DFT results

Crystal; Space group; Functional; Result
ScZrZn; P4/nmm; optB86b-vdW; average volume per atom 20 Å3/atom
Ga2ZnSc2; C2/m, no. 12; DFT (r2SCAN); g(EF) 0.43 per eV per atom